First-principles data

FeV(PO₄)₂ in P1, no. 1 / r2SCAN+U / dNN(P–O) 1.50 Å / dNN(Fe–O) 1.90 Å / dNN(V–O) 1.92 Å
ordered Cd₀.₅Hg₀.₅Te in P4̄m2, no. 115, superlattice, 4/4 stacking / GGA-PBEsol / Tr(κL)/3 at 300 K 1.575 W/mK / lattice thermal conductivity perpendicular to the c axis at 300 K 1.643 W/mK / average κL at 300 K (isotopically pure) 1.583 W/mK
Zr₃O₃N₂ in Cmcm, no. 63 / r²SCAN / magnetization M 0.0 μB per atom
TaNb₅N₃ in Cm, no. 8 / PET-OMat-S (machine-learned potential) / wavenumber of the lowest-lying optical phonon at the Brillouin zone centre (negative if imaginary) 117.6 cm^-1